the La-Pd-Zn compound La₃Pd₄Zn₇ (C2/m) was studied in DFT-r2SCAN, where its calculated electronic band gap equals 0.00 eV.
Within DFT-r2SCAN, the Mo-Pd compound MoPd₃ (R3̄m) is found to have a bulk elastic modulus of 207 GPa.